Simulation summary

[r2SCAN] rhombohedral gadolinium oxide fluoride (GdOF) [R3̄m]: Weiss temperature = -13 K